When tetragonal CuHf (space group P4mm) is calculated with r²SCAN, the E_form is -0.1 eV atom⁻¹.